Computed values

Within r²SCAN, TaNb12Al3 in Pmmm is found to have a stiffness coefficient c44 of 54.8 GPa, a stiffness coefficient c55 of 43.6 GPa and a stiffness coefficient c66 of 51.2 GPa.
C8H13I2NO in P21 was studied in r2SCAN+rVV10, where its stiffness coefficient c11 equals 24.1 GPa, its stiffness coefficient c12 equals 6.3 GPa, its stiffness coefficient c13 equals 13.6 GPa, its stiffness coefficient c22 equals 17.1 GPa, its stiffness coefficient c23 equals 2.6 GPa and its stiffness coefficient c33 equals 18.4 GPa.
Ag4Zn in Immm was studied in r²SCAN, where its stiffness coefficient c11 equals 154 GPa, its stiffness coefficient c12 equals 91.6 GPa, its stiffness coefficient c13 equals 71.5 GPa, its stiffness coefficient c22 equals 117 GPa, its stiffness coefficient c23 equals 104 GPa and its stiffness coefficient c33 equals 139 GPa.
CaPd2Ga2 in P4/nmm was studied in r²SCAN, where its stiffness coefficient c11 equals 101 GPa, its stiffness coefficient c12 equals 83.1 GPa, its stiffness coefficient c13 equals 93.5 GPa, its stiffness coefficient c33 equals 129 GPa, its stiffness coefficient c44 equals 34.2 GPa and its stiffness coefficient c66 equals 28.1 GPa.
CuAlTeS in Cc was studied in r²SCAN, where its stiffness coefficient c11 equals 115 GPa, its stiffness coefficient c12 equals 33.1 GPa, its stiffness coefficient c13 equals 57.8 GPa, its stiffness coefficient c22 equals 115 GPa, its stiffness coefficient c23 equals 57.4 GPa and its stiffness coefficient c33 equals 98.8 GPa.
HgMn(SeCN)4 in I-4 was studied in r²SCAN, where its stiffness coefficient c11 equals 22.6 GPa, its stiffness coefficient c12 equals 7.6 GPa, its stiffness coefficient c13 equals 7.1 GPa, its stiffness coefficient c33 equals 6.8 GPa, its stiffness coefficient c44 equals 4.3 GPa and its stiffness coefficient c66 equals 2.2 GPa.
Y3Mg3Au2Zn in P-62m was studied in r²SCAN, where its stiffness coefficient c11 equals 100 GPa, its stiffness coefficient c12 equals 48.5 GPa, its stiffness coefficient c13 equals 62.6 GPa, its stiffness coefficient c33 equals 88.6 GPa and its stiffness coefficient c44 equals 48.7 GPa.
Sr2LaWO6 in C2/m was studied in r2SCAN+U, where its stiffness coefficient c44 equals 59.4 GPa, its stiffness coefficient c55 equals 63.8 GPa, its stiffness coefficient c66 equals 19.4 GPa, its stiffness coefficient c15 equals 12.5 GPa, its stiffness coefficient c25 equals -17.1 GPa and its stiffness coefficient c35 equals -24.3 GPa.
CaMg2PtAl3Ge2 in Amm2 was studied in r²SCAN, where its stiffness coefficient c11 equals 149 GPa, its stiffness coefficient c12 equals 52.5 GPa, its stiffness coefficient c13 equals 62.7 GPa, its stiffness coefficient c22 equals 162 GPa, its stiffness coefficient c23 equals 30.2 GPa and its stiffness coefficient c33 equals 153 GPa.
Pd4AgAu in Cmmm was studied in r²SCAN, where its stiffness coefficient c11 equals 193 GPa, its stiffness coefficient c12 equals 146 GPa, its stiffness coefficient c13 equals 152 GPa, its stiffness coefficient c22 equals 196 GPa, its stiffness coefficient c23 equals 145 GPa and its stiffness coefficient c33 equals 194 GPa.
gadolinium orthotantalate in Cmc2_1 was studied in r²SCAN, where its stiffness coefficient c11 equals 382 GPa, its stiffness coefficient c12 equals 62.6 GPa, its stiffness coefficient c13 equals 113 GPa, its stiffness coefficient c22 equals 121 GPa, its stiffness coefficient c23 equals 59.5 GPa and its stiffness coefficient c33 equals 239 GPa.
Within r²SCAN, Al8Ta6O27F in P1 is found to have a stiffness coefficient c24 of -21.4 GPa, a stiffness coefficient c25 of 0.0 GPa, a stiffness coefficient c26 of -7.2 GPa, a stiffness coefficient c34 of -30.2 GPa, a stiffness coefficient c35 of -5.2 GPa and a stiffness coefficient c36 of 4.0 GPa.
TaIr in Pmma was studied in r²SCAN, where its stiffness coefficient c11 equals 460 GPa, its stiffness coefficient c12 equals 203 GPa, its stiffness coefficient c13 equals 209 GPa, its stiffness coefficient c22 equals 487 GPa, its stiffness coefficient c23 equals 183 GPa and its stiffness coefficient c33 equals 492 GPa.
Within r²SCAN, Zr2Cu2In in P4_2/mnm is found to have a stiffness coefficient c11 of 193 GPa, a stiffness coefficient c12 of 86.1 GPa, a stiffness coefficient c13 of 90.2 GPa, a stiffness coefficient c33 of 191 GPa, a stiffness coefficient c44 of 76.0 GPa and a stiffness coefficient c66 of 72.9 GPa.
Ba2SnS4 in Pna2_1 was studied in r2SCAN+rVV10, where its stiffness coefficient c11 equals 67.3 GPa, its stiffness coefficient c12 equals 22.2 GPa, its stiffness coefficient c13 equals 25.8 GPa, its stiffness coefficient c22 equals 47.3 GPa, its stiffness coefficient c23 equals 29.1 GPa and its stiffness coefficient c33 equals 59.1 GPa.
BaCu(CO3)F2 in Pbcm was studied in r²SCAN, where its stiffness coefficient c11 equals 124 GPa, its stiffness coefficient c12 equals 63.1 GPa, its stiffness coefficient c13 equals 40.6 GPa, its stiffness coefficient c22 equals 142 GPa, its stiffness coefficient c23 equals 41.3 GPa and its stiffness coefficient c33 equals 96.1 GPa.
AuAsTe in Pca2_1 was studied in r2SCAN+rVV10 and r2SCAN, where its stiffness coefficient c44 equals 39.3 GPa, its stiffness coefficient c55 equals 11.9 GPa and its stiffness coefficient c66 equals 6.1 GPa.
Within r²SCAN, Ca3Si in Pnma is found to have a stiffness coefficient c11 of 37.7 GPa, a stiffness coefficient c12 of 17.8 GPa, a stiffness coefficient c13 of 21.0 GPa, a stiffness coefficient c22 of 47.2 GPa, a stiffness coefficient c23 of 18.5 GPa and a stiffness coefficient c33 of 42.5 GPa.
Ti2VC2 in C2/m was studied in r²SCAN, where its stiffness coefficient c11 equals 404 GPa, its stiffness coefficient c12 equals 85.2 GPa, its stiffness coefficient c13 equals 101 GPa, its stiffness coefficient c22 equals 428 GPa, its stiffness coefficient c23 equals 103 GPa and its stiffness coefficient c33 equals 366 GPa.
Within r²SCAN, RuRh4 in R-3m is found to have a stiffness coefficient c11 of 557 GPa, a stiffness coefficient c12 of 179 GPa, a stiffness coefficient c13 of 149 GPa, a stiffness coefficient c33 of 574 GPa, a stiffness coefficient c44 of 151 GPa and a stiffness coefficient c14 of -35.7 GPa.
vanadyl selenite in P2_1/c was studied in r2SCAN+U, where its stiffness coefficient c44 equals 93.6 GPa, its stiffness coefficient c55 equals 28.0 GPa, its stiffness coefficient c66 equals 19.6 GPa, its stiffness coefficient c15 equals -1.5 GPa, its stiffness coefficient c25 equals -15.5 GPa and its stiffness coefficient c35 equals -35.7 GPa.
WPd9Zn2 in P4/mmm was studied in r²SCAN, where its stiffness coefficient c11 equals 244 GPa, its stiffness coefficient c12 equals 166 GPa, its stiffness coefficient c13 equals 153 GPa, its stiffness coefficient c33 equals 229 GPa, its stiffness coefficient c44 equals 91.8 GPa and its stiffness coefficient c66 equals 98.3 GPa.
AgSn(SO4)2 in R-3 was studied in r²SCAN, where its stiffness coefficient c11 equals 82.5 GPa, its stiffness coefficient c12 equals 46.8 GPa, its stiffness coefficient c13 equals 33.1 GPa, its stiffness coefficient c33 equals 46.2 GPa, its stiffness coefficient c44 equals 26.8 GPa and its stiffness coefficient c14 equals 3.2 GPa.
Within r²SCAN, KSb4F13 in I-4 is found to have a stiffness coefficient c11 of 35.6 GPa, a stiffness coefficient c12 of 11.0 GPa, a stiffness coefficient c13 of 16.1 GPa, a stiffness coefficient c33 of 49.6 GPa, a stiffness coefficient c44 of 10.9 GPa and a stiffness coefficient c66 of 10.7 GPa.